Computed values

Within r2SCAN+rVV10, Ga3W(NO2)4(NO3)16 [#1] is found to have a volume of the conventional unit cell of 973.6 Å³ and a number of formula units Z of 1.
MoAl5B2C2 [P3m1] was studied in r2SCAN, where its volume of the conventional unit cell equals 122.5 Å³ and its number of formula units Z equals 1.
Within PBE+D3(BJ), SbB5N6 [#187] is found to have a volume of the conventional unit cell (Z = 1) of 132.4 Å³.
InGa2PAs2 [#44] was studied in MACE-MPA-0+D3(BJ) (machine-learned potential), where its volume of the conventional unit cell (12 atoms) equals 286.2 Å³.
gadolinium oxytelluride [#139] was studied in r2SCAN, where its volume of the conventional unit cell (Z = 2) equals 198.2 Å³ and its volume per atom equals 19.82 Å³.
C14H14O2Se2 [#2] was studied in r2SCAN+rVV10, where its volume of the conventional unit cell (Z = 2) equals 638.7 Å³ and its volume per atom equals 9.980 Å³.
Within SevenNet-0 (machine-learned potential), niobium(V) oxide [#139] is found to have a volume of the conventional unit cell of 275.6 Å³ and a number of formula units Z of 2.
Within r2SCAN-L, NaIBr6 [R-3] is found to have a volume of the conventional unit cell (hexagonal axes) of 782.3 Å³ and a number of formula units Z of 3.